orthorhombic Ca6SnGeO2 (Pmma)
functional: HSE06
unit cell volume: 436.4 Å³
number of formula units Z: 2

perite PbBiO2Cl
functional: PBE
unit cell volume: 411.8 Å³
number of formula units Z: 4

rhombohedral Ga5N2P3 (R3m)
functional: HSE06
unit cell volume (hexagonal axes, Z = 3): 497.3 Å³

orthorhombic K5AuO2I2 (Pbam)
functional: PBEsol
unit cell volume: 540.0 Å³
number of formula units Z: 2

cubic CTiO4 (F-43m)
functional: PBEsol
unit cell volume (Z = 4): 391.2 Å³
volume per atom: 16.30 Å³

monoclinic Ba2InSnP (P2_1/m)
functional: r2SCAN
unit cell volume: 342.0 Å³
number of atoms in the cell: 10

tetragonal BaAu4In4 (P4_2/nmc)
functional: r2SCAN
unit cell volume (18 atoms): 443.2 Å³

rhombohedral MgIn4Te4 (R-3m)
functional: PBEsol
unit cell volume (hexagonal axes): 2391 Å³
number of formula units Z: 9

tetragonal Y2Pt9In (P4/mmm)
functional: r2SCAN
unit cell volume (12 atoms): 202.3 Å³
volume per atom: 16.86 Å³

cristobalite-type boron arsenate (I-4)
functional: r2SCAN
unit cell volume: 137.1 Å³
number of formula units Z: 2

tetragonal Mg6CdZnSe8 (P4/mmm)
functional: PBEsol
unit cell volume: 325.1 Å³
number of formula units Z: 1

SrAl2SnO6 (P4/mmm)
functional: rigid-ion Morse (force field)
unit cell volume (Z = 1): 103.6 Å³

Mg2Si2PAs3 (C2)
functional: r2SCAN
unit cell volume: 363.5 Å³
number of formula units Z: 2
volume per atom: 22.72 Å³

tetragonal TiNiCoAl (P4mm)
functional: PBE
unit cell volume (4 atoms): 51.09 Å³

VZn (Cmme)
functional: r2SCAN
unit cell volume: 108.0 Å³
number of formula units Z: 4

PdCu5 (Cmmm)
functional: PBEsol
unit cell volume (12 atoms): 142.9 Å³

MgNiO2 (Pmmm)
functional: r2SCAN
unit cell volume (Z = 1): 36.42 Å³

MnFe3 (Pm-3m)
functional: PBEsol
remark: doubtful
unit cell volume: 39.87 Å³
number of formula units Z: 1

hexagonal LaZnIn (P6_3mc)
functional: PBEsol
unit cell volume: 148.4 Å³
number of formula units Z: 2
volume per atom: 24.73 Å³

monoclinic Pb4Se3Te (C2/m)
functional: HSE06
unit cell volume: 489.8 Å³
number of formula units Z: 2
volume per atom: 30.61 Å³

half-Heusler ErPdSb
functional: MS2
unit cell volume: 270.6 Å³
number of atoms in the cell: 12

BaAgVTe3 (P21/m)
functional: r²SCAN+rVV10
unit cell volume (Z = 2): 347.4 Å³

wurtzite indium antimonide
functional: PBEsol
unit cell volume (Z = 2): 138.6 Å³

tetragonal ScCu2Si2 (I4/mmm)
functional: PBEsol
unit cell volume: 142.5 Å³
number of formula units Z: 2
volume per atom: 14.25 Å³

tetragonal CrFe (P4/nmm)
functional: r2SCAN
unit cell volume (8 atoms): 98.48 Å³

HfTi3Mo2C4N2 (C2)
functional: TM
unit cell volume: 248.2 Å³
number of atoms in the cell: 24

orthorhombic HfPtAu7 (Imm2)
functional: HSE06
unit cell volume: 316.7 Å³
number of atoms in the cell: 18

cubic cuprous oxide (Pn-3m)
functional: MACE-MPA-0 (machine-learned potential)
unit cell volume (6 atoms): 79.05 Å³

hexagonal Ca2Pd4As3 (P-62m)
functional: r2SCAN
unit cell volume (Z = 4): 669.2 Å³

face-centered cubic strontium
functional: HSEsol
unit cell volume (4 atoms): 219.7 Å³

Hf3Pt3Sb4 (I-43d)
functional: HSEsol
unit cell volume: 805.6 Å³
number of atoms in the cell: 40

tetragonal Ag2CoSiTe4 (I-42m)
functional: r2SCAN
unit cell volume: 467.9 Å³
number of atoms in the cell: 16